DFT results

BaSrMgSbAs in Cmc21, at 600 K / r2SCAN+rVV10 / lattice thermal conductivity (κl) along [100] 1.4 W/(m K) / lattice thermal conductivity along [010] 0.73 W/(m K) / c-axis lattice thermal conductivity 1.1 W/(m K)
trigonal MgO2H2(0001) covered by cubic DyH2(111) / r2SCAN+rVV10 (remark: this method failed a lab check: work of separation) / separation work 0.385 J m⁻²
Tc2Br8F in P-1 / r2SCAN+rVV10 / ρλ along the worst axis 263 ×10⁻¹⁶ Ω m² / transport spin polarisation 100 %
AgCu2MnS4 in I-42m, T = 300 K / DFT-r2SCAN (remark: metallic, and in good metals electrons carry most of the heat; the lattice part leaves out scattering by electrons, so may be too high) / κL along a in a single 100 nm grain 1.2 W/(m K) / intragranular κ_lat along the b axis (grain size 100 nm) 1.2 W/(m K) / intragrain lattice thermal conductivity along c for a grain size of 100 nm 0.83 W/(m K)
PbMn2Br6 in C2/m / r2SCAN+U+rVV10 / largest sphere-integrated spin magnetic moment 4.57 μB
monoclinic Ga2O3, S substitutional on O complexed with a N substitutional on O / DFT-HSE06 / metastable (4+/3+) transition level above the valence band 0.67 eV / metastable (4+/3+) transition level below the conduction band 3.51 eV / metastable (3+/2+) triple donor level above the valence band 1.51 eV / metastable (3+/2+) triple donor level below the conduction band 2.67 eV / metastable (2+/+) double donor level above the valence band 1.04 eV / metastable (2+/+) double donor level below the conduction band 3.15 eV
CoRuSe2 in P-4m2 / r2SCAN+rVV10 / λ at the reflectance dip 400 nm / dip reflectivity R_dip 37 %
Pmc21 ScAlN2(010) [wurtzite (10-10)] on R3m GeTe(11-20) / r2SCAN+rVV10 with HSE06 band edges / valence-band edge of ScAlN2 above that of GeTe -2.13 eV / conduction-band edge of ScAlN2 above that of GeTe 1.38 eV
In5P2As3 in C2 / PET-MAD-S 1.6 (machine-learned potential) / enthalpy of formation -0.38 eV/atom
Rb3Ag2FeCl9 in P-3m1 / r2SCAN+U+rVV10 / μ0M 0.12 T / spin polarization at the Fermi level 99 %
Ga5As3Se3 in Pmm2 / DFT-HSE06 / electronic part of the relative permittivity (εel) 8.43 / index of refraction (n) 2.90 / birefringence 0.030 / below-gap reflectance 0.238 / αel 44.2 Å³ per formula unit
Mn2CP2O2 in C2/m / rev-vdW-DF2 / atomic volume 12.6 Å^3/atom
La6PdSn2 in P-62m / DFT-r2SCAN / d ln M/d ln V 2.17 / bulk modulus of elasticity 45.5 GPa
Rb2AgNbSe4 in Fddd / r2SCAN+rVV10 / mh* along a 0.76 m0 / hole effective mass along b 1.8 m0 / hole eff. mass (c direction) 4.0 m0
thiourea (CH4N2S) in Pnma, +2.4% strain along [001], no Poisson relaxation / DFT-r2SCAN / harmonic average of the effective mass of holes over crystal directions 1.635 m0
CsLiAg2Cl4 in I-42m / r2SCAN+SOC / valence-band spin splitting 0.00 meV / spin splitting of the conduction band 0.00 meV